DFT results

wolframite-type TaGaO$_4$, F atom occupying an O lattice site (FO), 4g site at (0.23, 0.11, 0.92) by r²SCAN with HSE06 band edges -> unpaired-electron count n$_{unp}$ at a net charge of +1 0.00, unpaired-electron count n$_{unp}$ at a net charge of 0 1, unpaired-electron count n$_{unp}$ at a net charge of -1 0.00
SrCu$_2$Te$_2$O$_6$Cl$_2$ (P2$_1$), calculated at 600 K by DFT-r2SCAN -> lattice thermal conductivity along the a axis within a single 100 nm grain 0.88 W/(m·K), phonon thermal conductivity in the b direction inside one 100 nm grain 0.82 W/(m·K), lattice thermal conductivity along the c axis within a single 100 nm grain 0.88 W/(m·K)
TaV2 on α-Ga2O3(0001) by r²SCAN with HSE06 band edges (remark: this method failed its lab check) -> n-type SBH 0.23 eV, p-type SBH 4.39 eV
PbC$_2$O$_4$ (P-1) by r²SCAN+rVV10 -> B/G 2.15, longitudinal speed of sound 3.09 km/s, sound velocity v$_T$ (shear mode) 1.65 km/s, average speed of sound 1.85 km/s, Debye temperature θ$_D$ 235 K, minimum phonon thermal conductivity 0.65 W/(m·K)
RbHgHF$_6$ (P-1) by r²SCAN shifted to the HSE06 gap -> index of refraction at 589 nm for light polarized 37° from the c-axis 1.42, index of refraction at 34° to the b-axis for a wavelength of 589 nm 1.87, index of refraction at 589 nm along a principal axis tilted 35° from a 1.95
Ba2CeAcSe4 (P2/m) by r²SCAN+rVV10 -> orbital-resolved DOS at E$_F$ for Ba 5d (eV⁻¹ per Ba atom) 0.56, orbital-resolved DOS at E$_F$ for Ce 5d (eV⁻¹ per Ce atom) 0.76, orbital-resolved DOS at E$_F$ for Ce 4f (eV⁻¹ per Ce atom) 1.55, orbital-resolved DOS at E$_F$ for Ac 6d (eV⁻¹ per Ac atom) 0.84, orbital-resolved DOS at E$_F$ for Ac 5f (eV⁻¹ per Ac atom) 0.084, orbital-resolved DOS at E$_F$ for Se 4p (eV⁻¹ per Se atom) 0.045
TcCu$_2$I$_6$ (R-3) by r²SCAN+rVV10 -> asymptotic Curie temperature -146 K
La$_2$SeSPo (Cm) by DFT-r2SCAN -> one-third of the trace of the high-frequency dielectric tensor 7.362, static refractive index n(0) averaged over directions 2.713